DFT results

We ran r2SCAN meta-GGA on Sr3Ir2Ge2 (space group Pbcm) and found that its ħω_p is 1.89 eV, its Fermi velocity vF (rms) is 2.86 ×10⁵ m/s, its ρ0λ product is 42.4 ×10⁻¹⁶ Ω m², its ωp,min is 1.26 eV, its ωp,max is 2.24 eV and its ρ0λ along the best axis is 35.1 ×10⁻¹⁶ Ω m².
When electron carriers in BiIrTe (space group #198) is calculated with HSE06 + spin-orbit coupling, the 600 K Seebeck coefficient when doped to 1e+18 carriers per cubic centimeter is -694 μV K⁻¹, the 600 K Seebeck coefficient when doped to 1e+19 carriers per cubic centimeter is -500 μV K⁻¹, the 600 K Seebeck coefficient when doped to 1e+20 carriers per cubic centimeter is -306 μV K⁻¹ and the 600 K Seebeck coefficient when doped to 1e+21 carriers per cubic centimeter is -134 μV K⁻¹.
We ran DFT-LDA on perovskite potassium zinc fluoride (space group #221) and found that its theoretical electronic band gap is 3.74 eV.
When a Pt (100) contact on PtO2 (110) is calculated with r²SCAN+rVV10 with HSE06 band edges (remark: this method failed a lab check: a barrier's change between two metals on one substrate), the φBn is 0.832 eV and the φBp is 1.28 eV.
We ran rSCAN on GaAl2BN4 (space group I-4) (at 9 GPa) and found that its theoretical electronic band gap is 3.74 eV.
We ran r²SCAN+U+rVV10 on K3AgCu2Br8 (space group #164) and found that its Ag 4d projected DOS at the Fermi level (states/eV per Ag atom) is 0.44, its Cu 3d projected DOS at the Fermi level (states/eV per Cu atom) is 0.51 and its Br 4p projected DOS at the Fermi level (states/eV per Br atom) is 0.33.
We ran r2SCAN meta-GGA on AgIBr (space group #2) and found that its r²SCAN energy gap without spin-orbit interaction is 0.95 eV.
When NaCa2MoF8 (space group Cmmm) is calculated with r²SCAN+U, the Mo atomic magnetic moment μ(Mo) is 1.76 μB.
We ran r2SCAN meta-GGA on Zr2TiN3 (space group #71) and found that its mean atomic volume is 11.3 Å³ per atom.
We ran PBE0 on aluminum nitride and found that its threshold energy for strong absorption (10 per micrometer) is 7.308 eV, its 589 nm reflectivity is 10.46 %, its n at 589 nm is 1.956, its k (589 nm) is 0.000, its n at 193 nm is 2.386 and its k (193 nm) is 0.019. Experiment gives it a refractive index of 2.11 (at 1550 nm, 300 K).
When LaNi3 (space group #166) is calculated with r2SCAN meta-GGA, the resistivity–mean free path product along the worst axis is 23.5 ×10⁻¹⁶ Ω m² and the spin polarization of the current is 16 %.
We ran r²SCAN+U on Rb2AgPuCl6 (space group #87) and found that its absolute difference between majority- and minority-spin VBM energies is 0.58 eV and its opposite-spin CBM relative to the overall CBM is 1.56 eV.
We ran r²SCAN+rVV10 on Si0.73B0.27O0.369N0.997 glass (remark: a learned potential made the glass) and found that its electronic contribution to the dielectric constant is 3.46 and its static dielectric constant ε0 is 6.64.
When thallium tantalum selenide (space group #217) is calculated with r²SCAN+rVV10 shifted to the HSE06 gap, the direct absorption onset at α = 10 μm⁻¹ is 3.10 eV, the α at 589 nm (direct transitions only) is 0.00 per μm and the theoretical maximum power conversion efficiency of a 0.5 μm thick solar cell from direct absorption is 5.5 %.
We ran r²SCAN with HSE06 band edges on Zn replacing Si (Zn_Si) in zinc blende GeSi (space group #216) (defect formation energy minimized over growth conditions) (remark: further charges may be stable) and found that its ΔEf(q = 0) with the Fermi energy at the VBM is 1.58 eV, its ΔEf(q = -1) with the Fermi energy at the VBM is 1.80 eV and its ΔEf(q = -2) with the Fermi energy at the VBM is 2.28 eV.
We ran r2SCAN meta-GGA on MgRh2 (space group #8) and found that its absorptive part of the interband relative permittivity at 3 eV is 12 and its absorptive part of the interband relative permittivity at 5 eV is 5.7.